According to DFT (PBEsol), tetragonal Ru2TiAl (P4/mmm) has a volume per atom of 13.6 A^3/atom.
At the PET-OMAD-S (machine-learned potential) level, BeZn3Se4 (P-43m) shows a volume per atom of 20.9 A^3/atom.